With SevenNet-0 (machine-learned potential), we obtain for B2 PtSc a volume of the unit cell of 36.19 Å³ and a number of formula units Z of 1.
Calculations on GaTi$_2$Sb$_3$ in #115 with r2SCAN meta-GGA yield a volume of the unit cell of 121.7 Å³, a number of atoms in the cell of 6 and a volume per atom of 20.28 Å³.